Computed values

Crystal, Space group, Case, Theory, Remark, Result, measured
silver indium tungstate (AgInW2O8), P2/c, holes in the valence band, HSE06+SOC, "The holes are so heavy that they may hop rather than move in bands, which the calculation assumes", highest power factor over relaxation time (300 K) 7.2 ×10¹⁰ W/(m K² s); highest power factor over relaxation time (600 K) 8.0 ×10¹⁰ W/(m K² s); highest power factor over relaxation time (900 K) 7.6 ×10¹⁰ W/(m K² s), -
CaMg4Zn2, P4_2/mnm, -, r2SCAN meta-GGA, -, interband ε2 (3 eV) 6.1; interband ε2 (5 eV) 2.4, -
C7H3NO4Pb, P2_1/c, -, r2SCAN+rVV10, -, nearest neighbours (C–H) 1.08 Å; nearest neighbours (C–O) 1.24 Å; nearest neighbours (C–N) 1.33 Å; nearest neighbours (Pb–O) 2.42 Å, -
Ti2V2C3, R-3m, -, GGA-PBEsol, -, volume 10.2 Å³/atom, -
SrCuN, P42/mmc, -, GGA-PBEsol, -, lowest optical phonon at the zone centre (negative if imaginary) 97.76 cm⁻¹, -
SnPtS3Se, C2/m, -, r2SCAN meta-GGA, -, formation energy -0.50 eV/atom, -
PbFCl-type praseodymium oxychloride, P4/nmm, n-type carriers, HSE06 hybrid DFT, -, highest power factor over relaxation time (300 K) 3.0 ×10¹⁰ W/(m K² s); highest power factor over relaxation time (600 K) 17 ×10¹⁰ W/(m K² s); highest power factor over relaxation time (900 K) 40 ×10¹⁰ W/(m K² s), -
L10 MnGa, -, -, r2SCAN+rVV10, -, largest atomic moment 3.40 μB; magnetisation 0.00 T; size of the spin polarisation at Fermi level 0.00 %; lead of parallel spins over the best other order -60 meV per magnetic atom, "MnGa (L1_0, P4/mmm): saturation magnetisation 0.78 T"
Rh4PdIn5, P4/mmm, -, r2SCAN meta-GGA, -, shear modulus 51.1 GPa; Young's modulus 139 GPa; Poisson ratio 0.36; density 10.9 g/cm³; hydrostatic bulk modulus 163 GPa; universal anisotropy index 2.2, -
CoAlSi, Pnma, -, GGA-PBEsol, -, density of states within about 0.4 eV of the Fermi level 0.465 states/eV per atom, -
Sr4CdHgAs4, Cm, +1% biaxial strain in the (001) plane, PET-OMat-S (machine-learned potential), -, lowest optical phonon at the zone centre (negative if imaginary) 45.19 cm⁻¹, -
Ga2TeS2, I4_1md, -, r2SCAN and r2SCAN+rVV10, signs depend on the cell's orientation, electrons' part of the Pockels coefficient (r33) -1.33 pm/V; electrons' part of the Pockels coefficient (r13) 0.57 pm/V; electrons' part of the Pockels coefficient (r51) 0.61 pm/V, -